DFT results

formula	symmetry	system	method	remark	(+2/+1) CTL above the VBM [eV]	(+2/+1) CTL below the CBM [eV]	(+1/0) CTL above the VBM [eV]	(+1/0) CTL below the CBM [eV]
ordered Mg0.75Hg0.25Se	P-43m, #215	native Mg interstitial	HSE06	further charges may be stable	2.22	0.11	2.30	0.03